When BiScO₃ (space group C2/m) is calculated with HSE, the calculated band gap is 3.31 eV.

We ran HSE on the (100) surface of Cs2MgBr4 (space group I4/mmm) (10.7 Å film) and found that its calculated smallest direct gap is 4.896 eV.

We ran GGA-PBEsol on Mn₂Co₄SiGe (space group P4/mmm) (under biaxial strain of -2% in the (001) plane) and found that its net moment is 1.25 μB/atom.

When BaCeAlS₄ (space group P2₁/m) is calculated with r2SCAN+rVV10 shifted to the HSE06 gap, the refractive index at 589 nm (at 20° from b) is 2.20, the refractive index at 589 nm (at 48° from a) is 2.20 and the refractive index at 589 nm (at 29° from c) is 2.24.

We ran r2SCAN+rVV10 on ordered GeTe₀.₅Se₀.₅ (space group Pmc2₁) and found that its calculated least direct gap with spin-orbit coupling is 0.35 eV.

We ran r2SCAN+rVV10 on BaRhSb2 (space group Cmcm) and found that its field gradient Vzz (Ba) is 1.70 ×10²¹ V/m², its field gradient's asymmetry (Ba) is 0.83, its quadrupole coupling size (Ba) is 9.72 MHz, its highest NQR line (Ba) is 5.39 MHz, its field gradient Vzz (Rh) is -3.94 ×10²¹ V/m² and its field gradient's asymmetry (Rh) is 0.51.

We ran r²SCAN on Sr₂Ga₃Al₄Ge (space group P-4m2) and found that its quadrupole coupling size (Ge) is 44.0 MHz and its highest NQR line (Ge) is 7.33 MHz.

We ran SCAN on CrNi₄ (space group I4/m) (remark: doubtful: it includes the strain energy of another functional's geometry) and found that its energy of formation is 0.06 eV/atom.

When PbYAgS₂Se (space group Cmcm) is calculated with LMBJ, the hole mass (harmonic mean over directions) is 1.083 m_e.

We ran HSE on Pr₂GaSbO₇ (space group Imma) (remark: 4f levels left out) and found that its calculated least direct gap is 3.96 eV, its calculated band gap with spin-orbit coupling is 3.92 eV and its calculated least direct gap with spin-orbit coupling is 3.96 eV.

When silicon(001) with a cobalt overlayer is calculated with r2SCAN with HSE06 band edges, the electron barrier is 0.50 eV and the hole barrier is 0.62 eV. Experiment gives Co on Si a Schottky barrier for electrons of 0.62 eV (lightly doped n-type, diode saturation current).

When Li₃UO₄ (space group I4/mmm) is calculated with r2SCAN+U, the volume is 10.5 Å³/atom.

When C₆H₁₄S₂Te (space group P-1) is calculated with r2SCAN+rVV10, the hole mass (at 18° from a) is 5.1 m_e, the hole mass (at 15° from [10−1]) is 7.3 m_e and the hole mass (at 5° from the normal to the ac plane) is 44 m_e.

When Y2PtSi3 (space group P6/mmm) is calculated with r²SCAN, the calculated band gap with spin-orbit coupling is 0.00 eV.

When Sr₃ZnAl₃Si₂ (space group P-62m) is calculated with GGA-PBEsol, the lowest optical phonon at the zone centre (negative if imaginary) is 89.94 cm⁻¹, the resistivity from phonons at 300 K (in the basal plane) is 84.81 μΩ cm, the resistivity from phonons at 300 K (along c) is 50.74 μΩ cm, the electron-phonon coupling constant λ is 0.726 and the electrons' mean free path at 300 K is 4.320 nm.

We ran r²SCAN on Sc₂MgRuC (space group P4/mmm) and found that its plasma frequency is 2.92 eV, its rms Fermi velocity is 4.22 ×10⁵ m/s, its resistivity times mean free path is 26.3 ×10⁻¹⁶ Ω m², its lowest plasma frequency is 2.75 eV, its highest plasma frequency is 3.22 eV and its resistivity times mean free path along best axis is 24.6 ×10⁻¹⁶ Ω m².

When Bi vacancy in Bi4Ti3O12 (space group Pc) (site 2a at 0.45 0.25 0.74, in the growth that favours it most) is calculated with r2SCAN with HSE06 band edges, the formation energy with Fermi level in mid gap is 0.68 eV.

We ran r²SCAN on Cu₃Au₅ (space group Cmmm) and found that its unscreened plasma energy of free electrons is 7.40 eV, its least unscreened plasma energy over polarisations is 7.29 eV, its plasmonic quality −ε1/ε2 at 633 nm is 1.2, its sunlight absorbed by an opaque piece is 23 %, its daylight through a 10 nm film is 43 % and its width of hyperbolic range is 0.00 eV.

When La₃Co₂ScO₉ (space group P-3m1) is calculated with r2SCAN+U, the quadrupole coupling size (Sc) is 3.15 MHz and the highest NQR line (Sc) is 0.674 MHz.

We ran r²SCAN on ZrSi2-type HfGe₂ and found that its shear modulus is 74 GPa and its Young's modulus is 185 GPa.

We ran r²SCAN on Pt₃Se₄ (space group Fd-3m) and found that its absorption of a small sphere in water (400 to 700 nm) is 19 μm²/μm³ and its absorption of a small sphere in water (700 to 1350 nm) is 3.6 μm²/μm³.

When Sr3Cu11 (space group Immm) is calculated with r²SCAN, the interband ε2 (3 eV) is 6.8 and the interband ε2 (5 eV) is 3.9.

When holes in In2S3 (space group Cmc21) is calculated with HSE06 + SOC, the highest power factor over relaxation time (300 K) is 37 ×10¹⁰ W/(m K² s), the highest power factor over relaxation time (600 K) is 68 ×10¹⁰ W/(m K² s) and the highest power factor over relaxation time (900 K) is 82 ×10¹⁰ W/(m K² s).

When ScCo₂In (space group Fm-3m) is calculated with OFR2, the energy of formation is -0.26 eV/atom.

When AuSb2H4F16 (space group P-1) is calculated with r2SCAN+rVV10, the electron density of states mass is 11 m_e, the effective density of conduction states at 300 K is 9.4e+20 per cm³, the distance to the next conduction band of its spin is 2.05 eV, the distance to the conduction bottom of the other spin is 1.98 eV, the hole mass is 26 m_e and the hole density of states mass is 11 m_e.

We ran GGA-PBEsol on NiCu (space group Pmma) and found that its energy of formation is 0.06 eV/atom.

When Sr₅In₂Sn (space group I4/mcm) is calculated with r²SCAN, the log moment slope with log volume is -0.28 and the hydrostatic bulk modulus is 25.1 GPa.

When the point defect Y_Ba in BaLaAuSeS₂ (space group Cmcm) (at the defect's most favorable μ limit) is calculated with r2SCAN+rVV10 with HSE06 band edges (remark: further charges may be stable), the formation energy with Fermi level in mid gap is 1.63 eV.

When Ag2O3 (space group Fdd2) is calculated with r2SCAN + SOC (remark: The undoped crystal's own electrons and holes change the coefficient by 10 μV/K or more up to 10¹⁹ per cm³ at 600 K and up to 10²⁰ at 900 K, and the second set's often at heavier doping and lower temperature too. Those values, of which some even have their sign reversed, hang on the gap, and on giving electrons and holes the same relaxation time. r2SCAN usually makes a gap too narrow. HSE06 gives these bands a gap of 1.71 eV), the undoped conductivity over relaxation time (a, 600 K) is 0.025 ×10¹⁸ per Ω m s, the undoped conductivity over relaxation time (a, 900 K) is 0.40 ×10¹⁸ per Ω m s, the undoped conductivity over relaxation time (b, 600 K) is 0.014 ×10¹⁸ per Ω m s, the undoped conductivity over relaxation time (b, 900 K) is 0.23 ×10¹⁸ per Ω m s, the undoped conductivity over relaxation time (c, 600 K) is 0.024 ×10¹⁸ per Ω m s and the undoped conductivity over relaxation time (c, 900 K) is 0.40 ×10¹⁸ per Ω m s.

When SrYPd2 (space group P4/mmm) is calculated with r²SCAN, the reflectance (450 nm) is 40 %, the reflectance (550 nm) is 57 %, the reflectance (633 nm) is 59 % and the reflectance (650 nm) is 59 %.

When VPd₆In (space group P4/mmm) (at 10 gigapascals) is calculated with HSE, the density of states within about 0.2 eV of the Fermi level is 0.258 states/eV per atom, the spin polarisation near the Fermi level is 37.14 % and the largest spin moment on one atom is 1.283 μB.

We ran HSE on Sb3NS3 (space group P63/m) and found that its calculated least direct gap is 1.32 eV, its calculated band gap with spin-orbit coupling is 1.25 eV and its calculated least direct gap with spin-orbit coupling is 1.29 eV.